Q: What does r2SCAN give for Er12Re5C15 (P-62m)?
A: The net spin magnetic moment with spin-orbit coupling, excluding 4f moments is 0.60 μB per formula unit.